Calculated properties

| formula | symmetry | theory | result |
|---|---|---|---|
| ZrHf₃C₄ | Pmmm, #47 | r2SCAN | density 11.12 g/cm³; mean distance to the nearest neighbour 2.320 Å; lattice constant a 3.290 Å; lattice constant b 4.654 Å; lattice constant c 6.581 Å; mean distance from the Hf site to its 6 nearest neighbours 2.324 Å |
| NeLiBr | P6₃mc, #186 | r²SCAN+D4 | density 2.84 g/cm³; energy above competing phases 112 meV/atom |
| half-Heusler HfPtGe | - | r2SCAN | density 12.82 g/cm³; energy above competing phases -243 meV/atom; cohesive energy 6.38 eV/atom |
| PaWBeB | P2₁2₁2₁, #19 | PBEsol | density 13.20 g/cm³; states at Fermi level 0.73 per eV per atom |
| La₃MgO₅Cl | P4/nmm, #129 | r2SCAN | density 5.72 g/cm³; cohesive energy 6.29 eV/atom |
| Cu₂MoSe₄ | I-42m, #121 | r2SCAN | density 5.23 g/cm³; energy above competing phases 1 meV/atom; cohesive energy 3.79 eV/atom |
| LaNi₂Sn₂ | P4/nmm, #129 | r²SCAN+rVV10 | density 8.18 g/cm³; energy above competing phases -11 meV/atom; cohesive energy 4.80 eV/atom; states at Fermi level 0.62 per eV per atom |
| Co₄Be₃Si | I4/mmm, #139 | r2SCAN | density 6.77 g/cm³; cohesive energy 4.75 eV/atom; states at Fermi level 0.30 per eV per atom |
| NaGdTiO₄ | Ama2, #40 | r²SCAN+U | density 4.57 g/cm³; energy above competing phases 121 meV/atom |
| RbLiSnO2 | C2/m | vdW-DF-cx | density 4.25 g/cm³; energy above competing phases 36 meV/atom |
| Ag₂TeS₄ | C2, #5 | PBE | density 3.58 g/cm³; energy above competing phases 42 meV/atom; cohesive energy 2.80 eV/atom |
| LiMnBi | P4/nmm | r²SCAN+rVV10 | density 6.88 g/cm³; energy above competing phases -36 meV/atom; cohesive energy 2.88 eV/atom |
| TiRuIrIn | R-3m, #166 | r2SCAN | density 12.23 g/cm³; cohesive energy 5.74 eV/atom; states at Fermi level 0.063 per eV per atom |
| ZnMn₂F₆ | C2/m, #12 | PBE | density 4.08 g/cm³; energy above competing phases 3 meV/atom; cohesive energy 4.08 eV/atom |
| CsHfOF₃ | P-62m, #189 | r²SCAN+rVV10 | density 5.73 g/cm³; cohesive energy 5.83 eV/atom |
| InGa₂Se₃ | Cm, #8 | r²SCAN+rVV10 | density 5.19 g/cm³; energy above competing phases 12 meV/atom; cohesive energy 3.46 eV/atom |